{"formula": "sodium thallium plutonium chloride (NaTlPuCl6)", "sg": "P-31c", "xc": "r2SCAN+U", "energy separation between the spin-up and spin-down valence band maxima [eV]": 0.02, "conduction band edge splitting ΔEc between spin channels [eV]": 1.08}
{"formula": "C2/m Ni3Sn4(100) on Cmc21 Si2N2O(110)", "xc": "r2SCAN+rVV10 with HSE06 band edges", "remark": "this method failed a lab check: a barrier's change between two metals on one substrate", "Schottky barrier to the conduction band [eV]": 4.19, "Schottky barrier to the valence band [eV]": 2.46}
{"formula": "Y6AsP3Se2", "sg": "C2/m", "xc": "DFT-r2SCAN", "centroid of the occupied P 3p PDOS (EF = 0) [eV]": -3.26, "number of electrons in occupied 4p states per Se atom": 4.7, "centroid of the occupied Se 4p PDOS (EF = 0) [eV]": -4.66}
{"formula": "Cs2Pd(SO4)2", "sg": "P-1", "xc": "DFT-HSE06", "theoretical energy gap [eV]": 3.82}
{"formula": "Cd2OS", "sg": "P3m1", "case": "P = 0.5 GPa", "xc": "SevenNet-l3i5 (machine-learned potential)", "lowest zone-center optical phonon frequency (negative if imaginary) [cm-1]": 42.37}
{"formula": "MnFeP4O12 (manganese iron cyclotetraphosphate)", "sg": "C2/c", "case": "at 300 kelvin", "xc": "r2SCAN+U", "3rd-order/2nd-order force ratio in percent for thermal displacements with classical statistics": 13, "percentage contribution of four-phonon processes to the scattering of heat-carrying phonons": 36, "off-diagonal contribution to lattice thermal conductivity in percent": 45}
{"formula": "intermetallic La2Au3ZnSn4", "sg": "P-4m2", "xc": "DFT-r2SCAN", "resistivity–mean free path product along the worst axis [×10⁻¹⁶ Ω m²]": 77.0}
{"formula": "RbSiH2", "sg": "C2", "xc": "mBEEF", "mean atomic volume [Å3/atom]": 25.4}
{"formula": "Cu2Ti3Sb(PO4)6", "sg": "R3", "xc": "r2SCAN+U", "total spin magnetization with SOC [μB per formula unit]": 1.00}
{"formula": "KFe(SO5)(SO4)", "sg": "P2_1/m", "xc": "r2SCAN+U", "electron DOS effective mass [m_e]": 14, "effective density of states in the conduction band at room temperature [per cm³]": 1.3e+21, "energy offset of the next same-spin conduction band [eV]": 0.00, "hole mass [m_e]": 9.3, "hole DOS mass mdh [m_e]": 9.5, "effective valence band density of states (300 K) [per cm³]": 7.3e+20}
{"formula": "BaCr2(SeO3)4", "sg": "P-1", "xc": "r2SCAN+U", "AFM ordering temperature (TN) [K]": 8.8, "molecular-field ordering temperature [K]": 16, "Curie–Weiss temperature [K]": -0.18, "magnon energy bandwidth [meV]": 4.0, "maximum magnon velocity [km s⁻¹]": 0.49, "lowest magnon propagation speed [km s⁻¹]": 0.23}
{"formula": "film of monoclinic Nb2Se (001) on InSe (0001) [P-6m2]", "xc": "r2SCAN+rVV10 with HSE06 band edges", "remark": "this method failed a lab check: a barrier's change between two metals on one substrate", "Schottky barrier to the conduction band [eV]": -0.32, "Schottky barrier to the valence band [eV]": 1.42}
{"formula": "calcium indium gallium nitride (Ca2InGaN2)", "sg": "P4mm", "case": "(100) surface, a half layer of CaGaN termination above CaInN", "xc": "DFT-r2SCAN", "Δz of surface Ca (positive away from the slab center) [Å]": -0.23, "Δz of surface Ga (positive away from the slab center) [Å]": -0.08, "Δz of surface N (positive away from the slab center) [Å]": -0.31}
{"formula": "Sr2CuWO6 (strontium copper tungstate)", "sg": "I4/mmm", "xc": "r2SCAN+U", "EFG Vzz (Sr) [×10²¹ V/m²]": 0.81, "EFG asymmetry parameter η at the Sr site": 0.00, "Sr quadrupolar coupling constant CQ (absolute value) [MHz]": 5.96, "highest nuclear quadrupole resonance frequency of strontium [MHz]": 0.993, "EFG Vzz (Cu) [×10²¹ V/m²]": -21.8, "EFG asymmetry parameter η at the Cu site": 0.00}
{"formula": "copper indium aluminum sulfide (Cu2InAlS4)", "sg": "I-42m", "xc": "DFT-r2SCAN", "rms thermal displacement of S atoms parallel to c at 298 K [Å]": 0.091, "rms vibrational amplitude of sulfur in a direction perpendicular to c at 298 K [Å]": 0.095}
{"formula": "intermetallic RhCu", "sg": "Pm-3m", "xc": "HSE12", "mean atomic volume [Å3/atom]": 12.9}
{"formula": "beta-silicon nitride", "case": "complex of substitutional Ge on the Si site and substitutional O on the N site", "xc": "DFT-r2SCAN", "Eb (Ge(Si)⁰ + O(N)⁺ ⇌ (Ge(Si)–O(N))⁺, positive = bound) [eV]": 0.06}
{"formula": "wurtzite aluminum nitride", "sg": "P6_3mc", "case": "complex of substitutional Hf on the Al site and substitutional Mg on the Al site", "xc": "DFT-r2SCAN", "Eb (Hf(Al)⁺ + Mg(Al)⁰ ⇌ (Hf(Al)–Mg(Al))⁺, positive = bound) [eV]": 0.19, "Eb (Hf(Al)⁺ + Mg(Al)⁻ ⇌ (Hf(Al)–Mg(Al))⁰, positive = bound) [eV]": 0.62, "Eb (Hf(Al)⁰ + Mg(Al)⁻ ⇌ (Hf(Al)–Mg(Al))⁻, positive = bound) [eV]": 0.18}
{"formula": "rubidium terbium neptunium sulfide (Rb3Tb3NpS8)", "sg": "R-3m", "xc": "r2SCAN+rVV10", "ΔHf [eV/atom]": -2.10}
{"formula": "intermetallic Ti4IrNi3", "sg": "R-3m", "case": "+1.6% biaxial strain parallel to (0001)", "xc": "SOGGA", "mean atomic volume [Å3/atom]": 13.6}
{"formula": "nickel silver manganese oxide (NiAg2Mn2O6)", "sg": "R3", "case": "P = 6 GPa", "xc": "DFT-PBEsol", "max. atomic spin moment ms [μ_B]": 2.646}
{"formula": "cesium zinc plutonium fluoride (Cs2Zn3PuF12)", "sg": "C2/m", "xc": "r2SCAN+U", "number of electrons in occupied 5f states per Pu atom": 4.6, "occupied Pu 5f band centre relative to the VBM [eV]": -2.32, "number of electrons in occupied 2p states per F atom": 5.7, "occupied F 2p band centre relative to the VBM [eV]": -3.68}
{"formula": "SrZrF6 (strontium hexafluorozirconate)", "sg": "Cmme", "case": "interstitial H", "xc": "DFT-HSE06", "(+/−) transition level above the valence band [eV]": 6.28, "(+/−) transition level below the conduction band [eV]": 2.43}
{"formula": "intermetallic Y3Rh4In", "sg": "P4/mmm", "xc": "DFT-r2SCAN", "Y 4d partial density of states at the Fermi level per eV per Y atom": 0.28, "Rh 4d partial density of states at the Fermi level per eV per Rh atom": 0.39, "In 5s partial density of states at the Fermi level per eV per In atom": 0.030, "In 5p partial density of states at the Fermi level per eV per In atom": 0.38}
{"formula": "PbMn(PO4)2", "sg": "C2/m", "xc": "r2SCAN+U", "elastic stiffness C11 [GPa]": 132, "elastic stiffness C12 [GPa]": 63.4, "elastic stiffness C13 [GPa]": 32.9, "elastic stiffness C22 [GPa]": 256, "elastic stiffness C23 [GPa]": 68.1, "elastic stiffness C33 [GPa]": 137}
{"formula": "bismuth chromium protactinium oxide (BiCrPaO6)", "sg": "P-31c", "xc": "DFT-r2SCAN", "effective hole mass parallel to the ab plane [m_e]": 7.0, "mh* along c [m_e]": 8.2}
{"formula": "sodium silver gold fluoride (Na3Ag2AuF6)", "sg": "C2/m", "case": "-1.6% biaxial strain parallel to (001)", "xc": "r2SCAN+D3(BJ)-ATM", "ε∞ (isotropic average)": 3.297, "n_avg (long-wavelength limit, mean over directions)": 1.816}
{"formula": "intermetallic LuNiZn4", "sg": "F-43m", "xc": "DFT (LDA)", "mean density of states in a window of roughly ±0.2 eV centred on EF [states/eV per atom]": 0.604}
{"formula": "InAlN2", "sg": "Pm", "case": "C substituting for N (site 2 of 8), 12.5% C", "xc": "DFT-r2SCAN", "lattice constant a [Å]": 7.953, "lattice parameter b [Å]": 3.261, "unit-cell edge length c [Å]": 8.017, "doped-site bond distance d_avg, averaged over the 4 nearest neighbours [Å]": 2.123, "volumetric strain based on volume per atom [%]": 1.171}
{"formula": "strontium copper iridium oxide (Sr3CuIrO6)", "sg": "C2/c", "case": "at 300 kelvin", "xc": "DFT-r2SCAN", "κL along a in a single 100 nm grain [W/m-K]": 3.7, "intragrain lattice thermal conductivity along b for a grain size of 100 nm [W/m-K]": 2.6, "c-axis lattice thermal conductivity of a single 100 nm grain [W/m-K]": 3.8}
{"formula": "YPdCu2", "sg": "Fm-3m", "xc": "DFT-PBEsol", "theoretical energy gap [eV]": 0.00}
{"formula": "intermetallic V4CoIr3", "sg": "I4/mmm", "xc": "DFT-r2SCAN", "EFG Vzz (V) [×10²¹ V/m²]": 1.04, "EFG asymmetry parameter η at the V site": 0.79, "V quadrupolar coupling constant CQ (absolute value) [MHz]": 1.31, "highest nuclear quadrupole resonance frequency of vanadium [MHz]": 0.263, "EFG Vzz (Co) [×10²¹ V/m²]": 1.47, "EFG asymmetry parameter η at the Co site": 0.44}